Task: estimate the r²SCAN result for Li2YScO4 (P2/c).
Answer: net magnetisation per formula unit 0.00 μB

Q: What does r²SCAN+D4 give for C5H4Se3 (Cmc21)?
A: The net magnetisation per formula unit is 0.00 μB.

Task: estimate the r²SCAN+rVV10 result for cubic AuNb6Pd (Pm-3).
Answer: net magnetisation per formula unit 0.00 μB

Q: What does TM give for RuRh4Ni5 (P3m1) (remark: another spin order may be lower)?
A: The net magnetisation per formula unit is 4.08 μB.

Task: estimate the WC result for HgMnSe2 (R3m) (remark: another spin order may be lower).
Answer: net magnetisation per formula unit 4.99 μB

Task: estimate the r²SCAN+rVV10 result for trigonal Ga2N2NaZr4 (P3m1).
Answer: net magnetisation per formula unit 0.00 μB

Q: What does r²SCAN+U give for VF4 (P21/c)?
A: The net magnetisation per formula unit is 0.00 μB.

Task: estimate the r²SCAN+rVV10 result for monoclinic AlMgSbTe (Pc).
Answer: net magnetisation per formula unit 0.00 μB

Q: What does GGA-PBEsol give for Co4AgSn5 (P4/mmm) (remark: another spin order may be lower)?
A: The net magnetisation per formula unit is 2.36 μB.

Q: What does r²SCAN+rVV10 give for monoclinic Ta2O3(OH)4·5H2O (C2)?
A: The net magnetisation per formula unit is 0.00 μB.

Task: estimate the r²SCANh result for Ni3(PO4)2 (R-3m).
Answer: net magnetisation per formula unit 0.00 μB

Q: What does r²SCAN give for Mg2PdSi (F-43m)?
A: The net magnetisation per formula unit is 0.00 μB.

Q: What does r²SCAN give for Pd2V8O15 (C2/c)?
A: The net magnetisation per formula unit is 10.0 μB.

Q: What does DFT-LDA give for MnCo2Ni5 (Cmmm) (remark: another spin order may be lower)?
A: The net magnetisation per formula unit is 8.63 μB.

Q: What does LDA (VWN) give for tetragonal CuP2U (I4/mmm)?
A: The net magnetisation per formula unit is 1.50 μB.

Q: What does r²SCAN+rVV10 give for orthorhombic perovskite lanthanum scandate?
A: The net magnetisation per formula unit is 0.00 μB.

Q: What does GGA-PBEsol give for MnFe2Pd4Ni5 (Pmm2) (remark: another spin order may be lower)?
A: The net magnetisation per formula unit is 14.31 μB.

Task: estimate the r²SCAN result for orthorhombic MnNbRh2 (Pmmn).
Answer: net magnetisation per formula unit 0.00 μB

Q: What does HSE06+D3 give for HgMo2Te4 (R-3m)?
A: The net magnetisation per formula unit is 0.00 μB.

Task: estimate the r²SCAN result for orthorhombic AsAuNa2 (Cmcm).
Answer: net magnetisation per formula unit 0.00 μB

Task: estimate the r²SCAN+rVV10 result for rock salt lithium chloride.
Answer: net magnetisation per formula unit 0.00 μB

Q: What does r²SCAN give for Mn5B2Sn (I4/mcm) (remark: another spin order may be lower)?
A: The net magnetisation per formula unit is 11.14 μB.

Q: What does HSE give for ZnBeTe2 (I-42d)?
A: The net magnetisation per formula unit is 0.00 μB.

Q: What does r²SCAN+U give for trigonal Br6KNaPu (P-31c)?
A: The net magnetisation per formula unit is 4.00 μB.

Q: What does r²SCAN+rVV10 give for NiCoMnMo4B7N7SeS7Br3Cl3 (P3) (remark: the magnetic order is undecided)?
A: The net magnetisation per formula unit is 0.00 μB.

Q: What does HSE06+D3 give for monoclinic PS2SeZn (C2/m)?
A: The net magnetisation per formula unit is 0.00 μB.

Q: What does GGA-PBE give for tetragonal Cs2Mg5SnV2 (I4/mmm)?
A: The net magnetisation per formula unit is 0.00 μB.

Q: What does r²SCAN+U give for MgCr2O2(PO4)2 (P-1)?
A: The net magnetisation per formula unit is 4.00 μB.

Task: estimate the HISS result for NbMnAs (P-62m) (remark: not the ground state).
Answer: net magnetisation per formula unit 3.82 μB

Task: estimate the r²SCAN+rVV10 result for rock salt lanthanum phosphide.
Answer: net magnetisation per formula unit 0.00 μB

Q: What does HSE give for rhombohedral Ba3SnTe4 (R3m)?
A: The net magnetisation per formula unit is 0.00 μB.

Q: What does r²SCAN give for cubic BeCoNiSi (F-43m)?
A: The net magnetisation per formula unit is 1.2 μB.